Computed values

## Mg4La3 (I4/mmm)
PBEsol results
formation enthalpy: -0.04 eV/atom